Ba<sub>3</sub>La<sub>4</sub>O<sub>9</sub> (R3)
functional: DFT (r2SCAN)
elastic constant (C15): 1.3 GPa

Sr<sub>3</sub>BiO (Pm-3m)
functional: DFT-LDA
calculated band gap: 0.00 eV

BaVC (Cm)
functional: DFT (r2SCAN)
density: 4.13 g/cm³
energy above competing phases: 77 meV/atom
cohesive energy: 5.11 eV/atom
states at Fermi level: 0.49 per eV per atom

SrAgAu<sub>2</sub>In (I-4m2)
functional: DFT (r2SCAN)
nearest neighbours (Au–Au): 2.73 Å
nearest neighbours (Ag–Au): 2.83 Å
nearest neighbours (Au–In): 2.83 Å
nearest neighbours (Sr–Au): 3.33 Å

C<sub>18</sub>H<sub>28</sub>Br<sub>2</sub>O<sub>2</sub> (P-1)
functional: r2SCAN+rVV10
nearest neighbours (C–H): 1.08 Å
nearest neighbours (C–O): 1.35 Å
nearest neighbours (C–C): 1.39 Å
nearest neighbours (C–Br): 1.89 Å

Rb<sub>2</sub>CuTaS<sub>4</sub> (Fddd)
functional: HSEsol
remark: without LO-TO splitting
top optical phonon: 449 cm-1

C<sub>2</sub>H<sub>8</sub>NBr (P2<sub>1</sub>/m)
functional: r2SCAN+rVV10
energy above hull: 47 meV/atom
cohesive energy: 3.73 eV/atom
density: 1.87 g/cm³

Fe2Ni9Ag (P4/mmm)
functional: DFT (r2SCAN)
volume: 11.3 Å³/atom

64.2ZrO<sub>2</sub>–30.5SiO<sub>2</sub>–5.3Y<sub>2</sub>O<sub>3</sub> glass (mol%)
functional: r2SCAN+rVV10
remark: a learned potential made the glass
mean Born charge (O): -2.27 e
mean Born charge (Si): 3.50 e
mean Born charge (Y): 3.86 e
mean Born charge (Zr): 4.99 e

Ca<sub>3</sub>Al<sub>2</sub>Sb<sub>4</sub> (Pnnm)
functional: r2SCAN+rVV10
electron mass (along c): 0.12 m_e
electron mass (along b): 1.0 m_e
electron mass (along a): 1.4 m_e

CaGa (Pnma)
functional: hybrid DFT (HSE06)
volume: 26.9 Å³/atom

Cs<sub>2</sub>Rb<sub>2</sub>BeSb<sub>2</sub> (R-3m)
functional: r2SCAN+rVV10
energy of formation: -0.49 eV/atom

Rb2Zn2SnTe4 (C2/m)
functional: r2SCAN+rVV10 shifted to the HSE06 gap
refractive index at long wavelengths: 2.82
electronic permittivity: 7.94
refractive index at 589 nm: 3.23
birefringence at long wavelengths: 0.238
birefringence at 589 nm: 0.321
onset of direct absorption at 1 per μm: 1.50 eV

Ca<sub>2</sub>YRuO<sub>6</sub> (P2<sub>1</sub>/c)
functional: r2SCAN shifted to the HSE06 gap
calculated onset above band gap: 0.45 eV
onset of direct absorption at 10 per μm: 3.12 eV
direct absorption at 589 nm: 0.00 per μm
efficiency of an ideal solar cell 0.5 μm thick by direct absorption: 5.4 %

FePO<sub>4</sub>·H<sub>2</sub>O (C2/c), temperature: 600 K
functional: r2SCAN+U
lattice thermal conductivity within one 100 nm grain (a): 3.3 W/(m K)
lattice thermal conductivity within one 100 nm grain (b): 2.7 W/(m K)
lattice thermal conductivity within one 100 nm grain (c): 2.5 W/(m K)

52.6GeO<sub>2</sub>–42.1ZnO–5.3Al<sub>2</sub>O<sub>3</sub> glass (mol%)
functional: r2SCAN+rVV10
remark: a learned potential made the glass
electronic dielectric constant: 3.40
static dielectric constant: 10.7

4H-SiC, nearest-neighbor B<sub>C</sub>–S<sub>C</sub> pair
functional: hybrid DFT (HSE06)
transition level above valence band (+1/0): 2.94 eV
transition level below conduction band (+1/0): 0.20 eV
transition level above valence band (0/-1): 3.06 eV
transition level below conduction band (0/-1): 0.08 eV

ZnIn<sub>4</sub> (I4/mmm)
functional: DFT (r2SCAN)
width of hyperbolic range: 0.00 eV
mean interband ε2 from 800 to 2500 nm: 56

SrY<sub>2</sub>F<sub>8</sub> (C2/m)
functional: DFT (PBEsol)
mean electron mass: 0.86 m_e

Ni<sub>3</sub>PdSi<sub>4</sub> (P2<sub>1</sub>/m)
functional: DFT (r2SCAN)
mean interband ε2 from 800 to 2500 nm: 17

Th<sub>4</sub>Sb<sub>2</sub>AsP (P2/m)
functional: r2SCAN+rVV10
states at Fermi level with spin-orbit coupling: 0.40 per eV per atom

LaZnSnH (P4/nmm)
functional: DFT (r2SCAN)
permittivity at 633 nm (ε1): 9.2
permittivity at 633 nm (ε2): 21

BaCdO2 (Pnma)
functional: r2SCAN+D4
lowest optical phonon at the zone centre (negative if imaginary): 51.63 cm⁻¹
mean electronic relative permittivity: 4.649
long-wavelength refractive index (mean over directions): 2.156

SrCu<sub>3</sub>Ge (P4/nmm)
functional: DFT (r2SCAN)
resistivity times mean free path along worst axis: 15.9 ×10⁻¹⁶ Ω m²

VNi<sub>2</sub>Pt<sub>2</sub> (C2/m)
functional: DFT (r2SCAN)
magnetisation: 0.14 T
spin polarisation at Fermi level: -47 %

FePd<sub>2</sub>Se<sub>2</sub> (Ibam), isolated S impurity
functional: DFT (r2SCAN)
remark: it replaces Se; with a chemical potential of -0.63 eV for the replaced atom
heat of solution from its element: -0.68 eV

Cs<sub>4</sub>Ag<sub>2</sub>SbP (Amm2)
functional: hybrid DFT (HSE06)
calculated band gap: 1.67 eV

LiAuC<sub>2</sub> (P-6m2), (11-20) surface, 13.1-Å-thick slab
functional: HISS+SOC
calculated smallest direct gap: 2.202 eV

TiV<sub>5</sub>Mo<sub>4</sub> (P4/mmm)
functional: DFT (r2SCAN)
magnetisation: 0.15 T
spin polarisation at Fermi level: -18 %

Mg8RuCu2 (Immm)
functional: DFT (r2SCAN)
mean Bader charge (Mg): 1.41 e
mean Bader charge (Ru): -5.22 e
mean Bader charge (Cu): -3.05 e

Na<sub>4</sub>Zr<sub>5</sub>O<sub>12</sub> (P-3m1)
functional: DFT (r2SCAN)
energy above hull: 91 meV/atom
cohesive energy: 6.30 eV/atom
density: 4.10 g/cm³

K2TeBr3Cl3 (Cm), on the lattice of Rb2TeBr3Cl3
functional: DFT (r2SCAN)
calculated smallest direct gap: 2.820 eV